orthorhombic InCu₃O₂ (Pmma); DFT-PBE; cell volume V (Z = 2) 192.8 Å³; volume per atom 16.07 Å³
tetragonal K₂UO₄ (I4/mmm); DFT-PBEsol; cell volume V (14 atoms) 245.6 Å³; volume per atom 17.54 Å³
tetragonal CaAl₄ (I4/mmm); PBEsol+D4; cell volume V 202.8 Å³; number of formula units Z 2
BaMgO2 (P4/nmm); DFT-HSE06; cell volume V 120.1 Å³; number of formula units Z 2; volume per atom 15.01 Å³
tetragonal Cu₃PSe₄ (I-42m); DFT-r2SCAN; cell volume V (16 atoms) 327.2 Å³
rhombohedral Hf₂ZrC₂ (R-3m); DFT-r2SCAN; cell volume V (hexagonal axes, Z = 3) 227.8 Å³
NaO2F2 (C2/m); DFT-HSE06; cell volume V (10 atoms) 129.9 Å³
W3Ta3Al2 (Pmm2); PET-OMAD-S (machine-learned potential); cell volume V 128.5 Å³; number of formula units Z 1
cubic VFeSb; DFT-r2SCAN; cell volume V (Z = 4) 200.9 Å³
monoclinic Ca₅Hg₃O₄Br₈ (Pm); r2SCAN+rVV10; cell volume V (Z = 1) 494.0 Å³
trigonal Pt₃Ni₂ (P-3m1); DFT-PBEsol; cell volume V 71.09 Å³; number of atoms in the cell 5
tetragonal LaCoGa₅ (P4/mmm); DFT-PBEsol; cell volume V 126.7 Å³; number of atoms in the cell 7; volume per atom 18.10 Å³
hexagonal GaS (P-6m2); PBE+D3(BJ); cell volume V 173.4 Å³; number of atoms in the cell 8
CsSmMgTe3 (Cmcm); DFT-PBE; cell volume V (Z = 4) 962.2 Å³
orthorhombic Mn₂TcO₄ (Imm2); r2SCAN+U; cell volume V (28 atoms) 324.2 Å³
trigonal In₂AlP₂As (P-3m1); optB86b-vdW; cell volume V (Z = 1) 120.5 Å³